[HSE06] LiScZrO₄ in Imma: theoretical direct band gap = 5.20 eV
[HSE06] BaCO3 in Pmmn: theoretical direct band gap = 6.60 eV
[HSE06] InSbCl₆ in R3: theoretical direct band gap = 4.20 eV
[r2SCAN] Hf₃Pt₃Sb₄ in I4̄3d: theoretical direct band gap = 1.27 eV
[r2SCAN] HfMoO₄(TeO₃) in P3m1, ISPIN = 1: theoretical direct band gap = 4.14 eV
[HSE06] Cs₂SnO₂ in P1̄: theoretical direct band gap = 3.05 eV
[HSE06] MgAlSiN₃ in P2₁: theoretical direct band gap = 5.80 eV
[HSE06] SrCa(CO₃)₂ in R3̄: theoretical direct band gap = 7.04 eV, density = 3.07 g/cm3, signed distance to the hull of all other phases (positive above) = 12 meV atom⁻¹
[PBE] KSb(AsO₄)₂ in P3̄m1: theoretical direct band gap = 1.41 eV
[HSE06] AuOBr in P2₁/c: theoretical direct band gap = 1.07 eV
[HSE06] Li₃BiS₃ in Pmn2₁: theoretical direct band gap = 1.35 eV
[r2SCAN] PtRhF₅ in P2/c: theoretical direct band gap = 0.92 eV